{"formula": "IrPTe", "sg": "#198", "xc": "HSE06", "unit cell volume [Å³]": 218.9, "number of atoms in the cell": 12}
{"formula": "HfSe6Ti2", "sg": "#12", "xc": "rev-vdW-DF2", "unit cell volume [Å³]": 420.9, "number of atoms in the cell": 18, "volume per atom [Å³]": 23.39}
{"formula": "Cd3MgS4", "sg": "#121", "xc": "PET-OMat-S (machine-learned potential)", "unit cell volume [Å³]": 405.5, "number of atoms in the cell": 16}
{"formula": "AlAs8Ca6Ga3", "sg": "#1", "xc": "LDA", "unit cell volume [Å³]": 414.3, "number of formula units Z": 1}
{"formula": "CdMg2S5Zn2", "sg": "#119", "xc": "PET-OMAD-S (machine-learned potential)", "unit cell volume [Å³]": 431.4, "number of formula units Z": 2}
{"formula": "Co6CuPt", "sg": "#225", "xc": "r2SCAN", "unit cell volume [Å³]": 372.2, "number of atoms in the cell": 32}
{"formula": "CuTe2Y", "sg": "#156", "xc": "r2SCAN+rVV10", "unit cell volume [Å³]": 110.9, "number of atoms in the cell": 4}
{"formula": "Ca2InLaSSe3", "sg": "#6", "xc": "MS1", "unit cell volume (Z = 1) [Å³]": 225.5, "volume per atom [Å³]": 28.19}
{"formula": "CuTa5", "sg": "#65", "xc": "optB88-vdW", "unit cell volume [Å³]": 208.0, "number of formula units Z": 2}
{"formula": "Br6CuRb2Sb", "sg": "#164", "xc": "MACE-MPA-0 (machine-learned potential)", "unit cell volume (Z = 1) [Å³]": 347.9, "volume per atom [Å³]": 34.79}
{"formula": "AlNdO4Sr", "sg": "#107", "xc": "r2SCAN", "unit cell volume [Å³]": 172.6, "number of atoms in the cell": 14}
{"formula": "AgCo2Cu", "sg": "#160", "xc": "r2SCAN", "unit cell volume (hexagonal axes) [Å³]": 152.3, "number of atoms in the cell": 12, "volume per atom [Å³]": 12.69}